Calculated properties

CdCuW₂O₈ (P2) was studied in PBE+U (remark: another spin order may be lower), where its net moment per formula unit equals 1.00 μB.
Within vdW-DF-cx, KCaBiI₆ (P312) is found to have a net magnetic moment of 0.00 μB/formula unit.
B₂S₂O₉ (C2) was studied in DFT (PBE), where its net magnetic moment equals 0.00 μB per formula unit.
Within DFT-LDA, VCu₈ (I4/mmm) (remark: another spin order may be lower) is found to have a magnetic moment per formula unit of 2.46 μB.